{"compound": "Mg4Cd2TeSe5", "space_group": "P1", "system": "-2% uniaxial strain along [001]", "method": "DFT (r2SCAN)", "lowest Γ-point phonon frequency excluding acoustic modes (imaginary reported as negative) [cm⁻¹]": 40.64, "average ε∞": 5.001, "mean long-wavelength refractive index": 2.236}
{"compound": "CoFe₂", "space_group": "I4/mmm", "system": "at a pressure of 8 GPa", "method": "MEAM (force field)", "lowest Γ-point phonon frequency excluding acoustic modes (imaginary reported as negative) [cm⁻¹]": 272.5}
{"compound": "La₂Na₂SSe₃", "space_group": "P3m1", "method": "SevenNet-0+D3(BJ) (machine-learned potential)", "lowest Γ-point phonon frequency excluding acoustic modes (imaginary reported as negative) [cm⁻¹]": 21.38}
{"compound": "Mg5SSe4", "space_group": "Immm", "system": "at 2 GPa", "method": "DFT (PBEsol)", "lowest Γ-point phonon frequency excluding acoustic modes (imaginary reported as negative) [cm⁻¹]": 89.89, "average κL at 300 K [W/m·K]": 8.241, "average κL at 300 K (isotopically pure) [W/m·K]": 8.417}
{"compound": "Zn₃BeS₄", "space_group": "R3m", "system": "under uniaxial strain of +1.6% in the [1-100] direction", "method": "DFT (PBEsol)", "lowest Γ-point phonon frequency excluding acoustic modes (imaginary reported as negative) [cm⁻¹]": 58.74, "average ε∞": 5.892, "mean long-wavelength refractive index": 2.427}
{"compound": "SnSr₆O₈", "space_group": "Fm-3m", "method": "SevenNet-0 (machine-learned potential)", "lowest Γ-point phonon frequency excluding acoustic modes (imaginary reported as negative) [cm⁻¹]": 76.12}
{"compound": "Zn₂HfSb", "space_group": "I-4m2", "method": "DFT (PBEsol)", "lowest Γ-point phonon frequency excluding acoustic modes (imaginary reported as negative) [cm⁻¹]": 83.76, "basal-plane ρe-ph at 300 K [uOhm cm]": 18.46, "ρph(300 K) along c [uOhm cm]": 29.48, "electron-phonon interaction constant lambda": 0.338, "electronic mean free path at T = 300 K [nm]": 8.351}
{"compound": "Sc₂Hg₂Cu₂TeS₅", "space_group": "P1", "method": "DFT (PBEsol)", "lowest Γ-point phonon frequency excluding acoustic modes (imaginary reported as negative) [cm⁻¹]": 27.63}
{"compound": "Zn₆Ni₃RhCo₂", "space_group": "Immm", "method": "DFT (PBEsol)", "lowest Γ-point phonon frequency excluding acoustic modes (imaginary reported as negative) [cm⁻¹]": 66.30}
{"compound": "SrMgAg5", "space_group": "I-4m2", "system": "-1.5% uniaxial strain along [001]", "method": "PET-OMAD-S (machine-learned potential)", "lowest Γ-point phonon frequency excluding acoustic modes (imaginary reported as negative) [cm⁻¹]": 62.19}
{"compound": "Sn₂LiNaI₆", "space_group": "R3", "method": "hybrid DFT (HSE06)", "lowest Γ-point phonon frequency excluding acoustic modes (imaginary reported as negative) [cm⁻¹]": 30.12}
{"compound": "Zn₃FeLu₄", "space_group": "P4/mmm", "method": "PET-OMat-S (machine-learned potential)", "lowest Γ-point phonon frequency excluding acoustic modes (imaginary reported as negative) [cm⁻¹]": 40.04}
{"compound": "FeCaO₃", "space_group": "Pm-3m", "system": "at the lattice parameters of BaFeO₃", "method": "DFT (r2SCAN)", "lowest Γ-point phonon frequency excluding acoustic modes (imaginary reported as negative) [cm⁻¹]": -121.7}
{"compound": "VGe", "space_group": "P2₁3", "system": "at the lattice parameters of RuGe", "method": "DFT (r2SCAN)", "lowest Γ-point phonon frequency excluding acoustic modes (imaginary reported as negative) [cm⁻¹]": 121.1}
{"compound": "ludlamite H₈Fe₃P₂O₁₂", "method": "hybrid DFT (HSE06)", "lowest Γ-point phonon frequency excluding acoustic modes (imaginary reported as negative) [cm⁻¹]": 76.45}
{"compound": "KCs₂AsF₆", "space_group": "Fm-3m", "method": "DFT (r2SCAN)", "lowest Γ-point phonon frequency excluding acoustic modes (imaginary reported as negative) [cm⁻¹]": 41.29}
{"compound": "NbGaO₄", "space_group": "F-43m", "method": "DFT (r2SCAN)", "lowest Γ-point phonon frequency excluding acoustic modes (imaginary reported as negative) [cm⁻¹]": 12.58, "average ε∞": 2.351, "mean long-wavelength refractive index": 1.533, "birefringence (ne − no)": 0.000}
{"compound": "VRb₂I₃F", "space_group": "Immm", "system": "at the lattice parameters of K₂VI₃F", "method": "DFT (r2SCAN)", "lowest Γ-point phonon frequency excluding acoustic modes (imaginary reported as negative) [cm⁻¹]": 30.68}
{"compound": "PtCr₈", "space_group": "I4/mmm", "method": "DFT (PBEsol)", "lowest Γ-point phonon frequency excluding acoustic modes (imaginary reported as negative) [cm⁻¹]": 96.83}
{"compound": "Rh₂Ir₇", "space_group": "P-31m", "method": "DFT (PBEsol)", "lowest Γ-point phonon frequency excluding acoustic modes (imaginary reported as negative) [cm⁻¹]": 103.0, "basal-plane ρe-ph at 300 K [uOhm cm]": 6.274, "ρph(300 K) along c [uOhm cm]": 6.781, "electron-phonon interaction constant lambda": 0.400, "electronic mean free path at T = 300 K [nm]": 7.618}
{"compound": "RhLiCs₂Cl₆", "space_group": "P-3m1", "method": "DFT (r2SCAN)", "lowest Γ-point phonon frequency excluding acoustic modes (imaginary reported as negative) [cm⁻¹]": 41.92, "average ε∞": 3.062, "mean long-wavelength refractive index": 1.750, "birefringence (ne − no)": 0.012}
{"compound": "Cu₄SnIn", "space_group": "F-43m", "method": "HISS", "lowest Γ-point phonon frequency excluding acoustic modes (imaginary reported as negative) [cm⁻¹]": 62.22}
{"compound": "GaV₂Ta", "space_group": "P4/mmm", "method": "hybrid DFT (HSE06)", "lowest Γ-point phonon frequency excluding acoustic modes (imaginary reported as negative) [cm⁻¹]": 148.9}
{"compound": "AuTa₄", "space_group": "I4/m", "system": "(110) biaxial strain, ε = +1%", "method": "PET-OMAD-S (machine-learned potential)", "lowest Γ-point phonon frequency excluding acoustic modes (imaginary reported as negative) [cm⁻¹]": 92.23}